DFT results

r2SCAN+D3(BJ) gives rocksalt CdSe a calculated bandgap energy of 0.00 eV. In the lab, CdSe (phase not stated) shows a band gap of 1.74 eV (direct, approximate).